Computed values

Crystal; Symmetry; System; Method; Remark; Result
hexagonal CdSe(11-20) covered by KCl(110), fit 2; -; -; r2SCAN+rVV10; -; "work of separation 0.285 J/m²; shortest distance across 2.70 Å; interface dipole -1.18 eV"
La4Ag3Au2; P-3m1; -; r2SCAN meta-GGA; -; "electrons per atom (filled shells, La 5d) 2.4; band centre from the Fermi level (filled shells, La 5d) -2.03 eV; electrons per atom (filled shells, La 4f) 0.2; band centre from the Fermi level (filled shells, La 4f) -1.99 eV; electrons per atom (filled shells, Ag 4d) 9.8; band centre from the Fermi level (filled shells, Ag 4d) -4.84 eV"
K2UGeO6; P42/m; -; r2SCAN meta-GGA; -; "mean Bader basin volume (K) 19.6 Å³; mean Bader basin volume (U) 14.8 Å³; mean Bader basin volume (Ge) 8.4 Å³; mean Bader basin volume (O) 16.7 Å³"
YScAg2Sn2; P3m1; -; r2SCAN meta-GGA; -; "mean Bader charge (Y) 1.65 e; mean Bader charge (Sc) 1.54 e; mean Bader charge (Ag) -0.82 e; mean Bader charge (Sn) -0.77 e"
Mg6ZnCd3; Cm; -; DFT (PBEsol); doubtful: it relaxed to a cell whose proportions differ from the given one's by over 8%; "density of states within about 0.4 eV of the Fermi level 0.331 states/eV per atom; highest zone-centre vibration of the computed cell 288.9 cm⁻¹; energy of mixing from Mg3Zn2 and Mg3Cd2 in the Immm structure 6.692 meV/atom"
Ca4La4IrRu; I4/mmm; -; PET-OMAD-S (machine-learned potential); -; formation energy -0.19 eV per atom
Ba2VN3; Cmcm; S incorporated on the N sublattice (S_{N}) (6-fold site), sublattice concentration 1/18; DFT (PBEsol); doubtful: the moment doesn't fit the electron count, so bands are partly filled on this k-mesh; "net spin moment of the cell 0.662 μB; largest spin moment on one atom 0.116 μB"
Cs2BiSbS4; R3m; superlattice with a 2 + 2 repeat; PET-OMAD-S (machine-learned potential); -; volume 28.9 Å³ per atom
ZnTe(110) deposited on CuAlTe2(110); -; -; r2SCAN+rVV10; -; valence offset (film less substrate) -0.39 eV
Y3Rh9Sn3Ge2; P-62m; -; r2SCAN meta-GGA; -; "interband ε2 (0.5 eV) 54; interband ε2 (0.75 eV) 43; interband ε2 (1 eV) 43; interband ε2 (1.25 eV) 37; interband ε2 (1.5 eV) 27; interband ε2 (2 eV) 20"
Ba2NBr; R3m; -; HSE06 hybrid DFT; -; computed band gap 2.26 eV
SrCa2F6; I4/mmm; -; r2SCAN meta-GGA; -; "highest phonon frequency 449 cm-1; highest longitudinal phonon frequency at gamma 449 cm-1; mean phonon frequency 242 cm-1; Debye temperature of the mean phonon frequency 465 K; widest phonon gap 0 cm-1; zero point energy 45.1 meV/atom"
tetragonal SrTiO3; I4/mcm; Mo substituting for Sr, 1 in 8; vdW-DF; doubtful: the moment doesn't fit the electron count, so bands are partly filled on this k-mesh; "net spin moment of the cell 3.488 μB; largest spin moment on one atom 2.436 μB"
Zn2Si2AsP3; C2; Zn vacancy, in the growth that favours it most; r2SCAN with HSE06 band edges; further charges may be stable; formation energy with Fermi level in mid gap 1.82 eV
TlGaSSe; P6_3mc; -; rVV10; -; "shear modulus (Hill average) 13.44 GPa; Young's modulus (Hill average) 34.88 GPa; elastic constant C11 60.62 GPa; elastic constant C12 19.79 GPa; elastic constant C13 15.80 GPa; elastic constant C33 40.19 GPa"
LiMnAs; P4/nmm; -; r2SCAN meta-GGA; -; "electrons per atom (filled shells, Mn 3d) 5.5; band centre from the valence band top (filled shells, Mn 3d) -3.08 eV; electrons per atom (filled shells, As 4s) 1.7; band centre from the valence band top (filled shells, As 4s) -10.89 eV; electrons per atom (filled shells, As 4p) 4.6; band centre from the valence band top (filled shells, As 4p) -2.71 eV"